Computed values

* Ta4Re5 (I4/mmm): PBE volume per atom 16.3 Å³ per atom
* ordered Ta0.5Nb0.5C (P4/mmm): r2SCAN a 3.164 Å, unit-cell parameter c 4.473 Å, crystallographic density Dx 11.04 g cm⁻³, average nearest-neighbor distance 2.237 Å
* KSbP2O8 (R-3): r2SCAN crystallographic density Dx 3.47 g cm⁻³, energy above the convex hull of competing phases -22 meV/atom, cohesive energy Ec 4.92 eV per atom
* Ca3GeS4 (R3m): an optimally tuned hybrid (PBE-based) tuned percentage of short-range HF exchange 30.4 %, spread of the Wannier function used for tuning 3.86 Å²
* Au3Na2CsS3 (Pmma): PBEsol crystallographic density Dx 6.07 g cm⁻³
* VTi2CN2 (P3m1): r2SCAN volume per atom 9.3 Å³ per atom
* AgSn3 (I4/mmm): PBEsol crystallographic density Dx 8.063 g cm⁻³, average nearest-neighbor distance 3.188 Å, a 4.721 Å, unit-cell parameter c 8.573 Å, average distance from the Sn site to its 12 nearest neighbors 3.239 Å
* needle-like SrHfSe3 (Pnma): PBE0 electronic band gap at the PBE0 level 1.54 eV